DFT results

We ran GGA-PBEsol on AgCoRhF6 (space group P312) and found that its total magnetization is 3.00 μB per formula unit. We ran MS1 on CrTa4NbGe6 (space group P2/m) (remark: another spin order may be lower) and found that its net moment per formula unit is 2.79 μB. When LiGaI3 (space group P-31m) is calculated with r2SCAN+rVV10, the magnetic moment is 0.00 μB/formula unit. We ran r²SCAN on NiCO5 (space group P1) (remark: doubtful: the run may have ended in a false, metastable or unconverged electronic or spin state; another spin order may be lower) and found that its magnetic moment is 2.00 μB/formula unit. When IrN2O7 (space group P1) is calculated with r2SCAN+rVV10 (remark: the magnetic order is undecided), the total spin moment is 0.06 μB/formula unit. When SnMoF6 (space group R-3) is calculated with r2SCAN+U (remark: the magnetic order is undecided), the magnetic moment per formula unit is 2.0 μB. When Sc2Re3Si4 (space group P21/c) is calculated with r²SCAN, the total magnetization is 0.00 μB per formula unit. When Tl2Au4S3 (space group Pmmn) is calculated with HSE, the net magnetic moment is 0.00 μB per formula unit. We ran r²SCAN on Li2CaMg3 (space group P6/mmm) and found that its total magnetic moment is 0.00 μB per formula unit. When Li3CrMo2O6 (space group C2/m) is calculated with LAK (remark: not the ground state; doubtful), the total spin moment is 1.00 μB/formula unit. When Ca3Pd2Pb2 (space group Pbcm) is calculated with r²SCAN, the net magnetic moment is 0.00 μB/formula unit. When Bi3TeI7 (space group P3m1) is calculated with HSE06+D3, the magnetic moment is 0.00 μB per formula unit. When Sr2H2Te (space group I4/mmm) is calculated with optB86b-vdW, the total spin moment per formula unit is 0.00 μB. We ran GGA-PBE on RbIrS2 (space group R-3m) and found that its magnetic moment is 0.00 μB per formula unit. We ran r²SCAN on Ba2Ca2MnCoN4 (space group Cm) (remark: another spin order may be lower) and found that its total spin moment is 4.0 μB per formula unit. We ran r²SCAN on phenakite-type lithium tetrafluoroberyllate and found that its total spin moment is 0.00 μB/formula unit.